Simulation summary

When Er3Cu4Si4 in Immm, No. 71 is calculated with r2SCAN meta-GGA, the isochoric heat capacity CV at T = 50 K is 72 J/(mol K), the isochoric heat capacity CV at T = 100 K is 157 J/(mol K), the isochoric heat capacity CV at T = 200 K is 230 J/(mol K), the isochoric heat capacity CV at T = 298 K is 252 J/(mol K), the isochoric heat capacity CV at T = 600 K is 268 J/(mol K) and the isochoric heat capacity CV at T = 1000 K is 272 J/(mol K).

We ran PBEsol+DMFT on Ni6InGaN in I-4m2, No. 119 and found that its electronic specific heat coefficient is 12.528 mJ/(mol K²).

We ran r2SCAN meta-GGA on zinc silicate-IV (Zn2SiO4) and found that its isochoric heat capacity CV at T = 50 K is 20.3 J/(mol K), its isochoric heat capacity CV at T = 100 K is 52.5 J/(mol K), its isochoric heat capacity CV at T = 200 K is 96.6 J/(mol K), its isochoric heat capacity CV at T = 298 K is 122.5 J/(mol K), its isochoric heat capacity CV at T = 600 K is 156.1 J/(mol K) and its isochoric heat capacity CV at T = 1000 K is 167.3 J/(mol K). Experiment gives Zn2SiO4 (willemite, R-3) a heat capacity of 123.3 J/(mol K) (298 K).

When Ca2NiIrSn2 in Ibam is calculated with r2SCAN meta-GGA, the formation energy relative to the convex hull is 42 meV per atom, the cohesive energy of the solid is 4.28 eV atom⁻¹, the Fermi-level density of states is 0.62 per eV per atom, the γ_bare is 8.76 mJ/(mol K²), the crystal density is 6.90 g/cm^3 and the formation enthalpy with spin-orbit coupling is -0.530 eV atom⁻¹.